Calculated properties

Co₂Pt₃Si₁₀ (#139) was studied in MACE-MPA-0 (machine-learned potential), where its unit cell volume equals 448.9 Å³ and its number of formula units Z equals 2.

Within r²SCAN, LiSrCuO₂ (#139) is found to have a unit cell volume (Z = 4) of 284.4 Å³.

ordered Hf₀.₅Zr₀.₅Fe₂Si (#123) was studied in r²SCAN, where its unit-cell volume equals 101.3 Å³ and its number of atoms in the cell equals 8.

Within r²SCAN, Mg₂CdP₂ (#122) is found to have a unit-cell volume (20 atoms) of 451.4 Å³.

Within SCAN, SrMoIr (P4/nmm) is found to have a unit cell volume (6 atoms) of 142.3 Å³.

La₃Ni₂Zn₉ (#71) was studied in r²SCAN, where its unit-cell volume equals 516.3 Å³ and its number of formula units Z equals 2.

LiRhIn₂ (#225) was studied in LDA, where its volume of the conventional unit cell (16 atoms) equals 257.6 Å³.

Within r²SCAN, Ni3IrGe4 (P21/m) is found to have a cell volume V (16 atoms) of 222.6 Å³.

Ni4Au3In2 (C2/m) was studied in r²SCAN, where its unit cell volume (18 atoms) equals 266.7 Å³.

BaYbF4 (I41/amd) was studied in r²SCAN, where its cell volume V equals 402.7 Å³, its number of formula units Z equals 4 and its volume per atom equals 16.78 Å³.

Within r²SCAN, ζ-Fe2N-type W₂C is found to have a conventional cell volume (Z = 4) of 150.0 Å³.

Within MACE-MPA-0+D3(BJ) (machine-learned potential), α-MgCl₂ is found to have a cell volume (hexagonal axes) of 197.0 Å³ and a number of atoms in the cell of 9.

Within MACE-MPA-0 (machine-learned potential), Sc₃CuO (#127) is found to have a cell volume V (Z = 2) of 162.1 Å³.

MgMo2O7 (Pa-3) was studied in r²SCAN, where its conventional cell volume equals 712.8 Å³ and its number of formula units Z equals 4.

Sc₄CN (#12) was studied in r2SCAN+D3(BJ), where its cell volume (12 atoms) equals 197.4 Å³.

CuAu-ordered GaAlN₂ was studied in PET-OMat-S (machine-learned potential), where its unit cell volume equals 44.76 Å³, its number of formula units Z equals 1 and its volume per atom equals 11.19 Å³.

Mg₆GaAl (#123) was studied in r²SCAN, where its volume of the conventional unit cell equals 162.1 Å³, its number of formula units Z equals 1 and its volume per atom equals 20.26 Å³.

Within EAM (force field), Fe4CoPtNi2 (P4/mmm) (remark: doubtful: it relaxed to a cell whose proportions differ from the given one's by over 8%) is found to have a unit cell volume of 91.63 Å³ and a number of atoms in the cell of 8.

Within PBEsol, Ca₄SiGeO₈ (#22) is found to have a cell volume V of 750.5 Å³ and a number of formula units Z of 4.

Within PET-OMat-S+D3(BJ) (machine-learned potential), CsLiSe (#129) is found to have a unit cell volume of 167.9 Å³ and a number of formula units Z of 2.

Within r2SCAN+rVV10, RbNaPtC₂ (#11) is found to have a volume of the unit cell (10 atoms) of 215.3 Å³.

Within r²SCAN, KTa₂Mo₂Si₈N₁₆ (#63) is found to have a volume of the conventional unit cell (Z = 4) of 1429 Å³ and a volume per atom of 12.32 Å³.

ordered CdSe₀.₅Te₀.₅ (#160) was studied in HISS, where its cell volume (hexagonal axes, 24 atoms) equals 756.6 Å³.

AgHg2InS4 (I-42m) was studied in r²SCAN, where its cell volume V (Z = 2) equals 405.0 Å³ and its volume per atom equals 25.31 Å³.

InS (#62) was studied in PBE, where its unit cell volume equals 193.7 Å³ and its number of atoms in the cell equals 8.

In2AlP2Sb (Imm2) was studied in WC, where its unit cell volume equals 322.7 Å³ and its number of formula units Z equals 2.

Within r²SCAN, In₃Al₃Sb₂As₄ (#156) is found to have a unit cell volume (12 atoms) of 333.5 Å³ and a volume per atom of 27.79 Å³.

Within MACE-MPA-0+D3(BJ) (machine-learned potential), SrCaTiSnO6 (Pmmm) is found to have a cell volume V (10 atoms) of 125.6 Å³.

Within MACE-MPA-0 (machine-learned potential), AuAsSn₂O₆ (#25) is found to have a unit cell volume of 137.1 Å³ and a number of formula units Z of 1.

Within r²SCAN, BiRuO₃ (#221) is found to have a unit-cell volume of 61.94 Å³ and a number of atoms in the cell of 5.

Mn3Br4Cl4 (C2/m) was studied in r2SCAN+rVV10, where its cell volume V equals 555.7 Å³ and its number of formula units Z equals 2.

La₃Co₂In₃ (#189) was studied in r²SCAN, where its cell volume V (8 atoms) equals 206.4 Å³.